Calculated properties

Task: estimate the r2SCAN+rVV10 result for gadolinium scandate (001) [Pnma] with a Sc5Si3(10-10) [P6_3/mcm] overlayer (remark: this method failed a lab check: work of separation).
Answer: work per unit area to separate the interface into two free surfaces 2.41 J/m2